1. Pt₃InO₆ in Cmmm: DFT-r2SCAN O 2p orbital occupancy per atom 4.8, EF-referenced center of mass of the occupied O 2p partial DOS -5.94 eV
2. InCu5Ga2 in I4/mmm: DFT-r2SCAN ΔEf 0.03 eV per atom
3. C14H6Dy2K2O18 in P-1: r²SCAN+rVV10 average electron effective mass 4.50 m_e
4. CaRh₂Zn₃ in P6/mmm: DFT-r2SCAN imaginary part of the interband dielectric function at 0.5 eV 83, imaginary part of the interband dielectric function at 0.75 eV 45, imaginary part of the interband dielectric function at 1 eV 26, imaginary part of the interband dielectric function at 1.25 eV 27, imaginary part of the interband dielectric function at 1.5 eV 21, imaginary part of the interband dielectric function at 2 eV 11
5. TiMo2Sn in Ama2: DFT-r2SCAN (remark: metallic, and in good metals electrons carry most of the heat) ratio of bulk modulus to shear modulus 2.15, P-wave velocity VP 5.94 km/s, transverse acoustic velocity 3.18 km/s, mean acoustic wave velocity 3.56 km/s, Debye temperature TD 414 K, κph,min 1.0 W/(m K)
6. LaPuZn₂As₂O₂ in P4mm: DFT-r2SCAN minimum plutonium–oxygen bond distance d_min 2.33 Å, minimum lanthanum–oxygen bond distance d_min 2.38 Å, minimum zinc–arsenic bond distance d_min 2.55 Å
7. Ba₃Ag₄Al₇ in C2/m: DFT-r2SCAN real part of the dielectric function at 633 nm -2.8, imaginary part of the dielectric function at 633 nm 20
8. Sr₂Sc₂O₅ in P4/mmm, free holes: HSE06 with spin–orbit coupling thermoelectric power at 600 K and a carrier density of 1e+18 cm⁻³ 650 μV K⁻¹, thermoelectric power at 600 K and a carrier density of 1e+19 cm⁻³ 452 μV K⁻¹, thermoelectric power at 600 K and a carrier density of 1e+20 cm⁻³ 256 μV K⁻¹, thermoelectric power at 600 K and a carrier density of 1e+21 cm⁻³ 99 μV K⁻¹
9. LiIn(CO₃)₂ in R-3: r²SCAN shifted to the HSE06 gap direct absorption onset at α = 1 μm⁻¹ 6.24 eV, calculated onset–gap separation (E_onset − E_gap) 0.83 eV, direct absorption onset at α = 10 μm⁻¹ 6.53 eV, 589 nm absorption coefficient due to k-conserving transitions 0.00 per μm, ideal solar cell efficiency for a 0.5 μm thick absorber with direct absorption only 0.0 %
10. Mg2CrV3S8 in R-3m: DFT-r2SCAN electron eff. mass (ab plane) 2.1 m_e, electron effective mass along [001] 12 m_e
11. IrO₃ in P6₃22: DFT-r2SCAN calculated band-gap energy (incl. SOC) 0.00 eV
12. La₂Cu₃Si in Fmmm: DFT-r2SCAN shear modulus 22.7 GPa, elastic modulus (E) 62.0 GPa, Poisson's ratio 0.37, mass density 6.48 g/cc, hydrostatic bulk modulus 76.2 GPa, A^U 0.28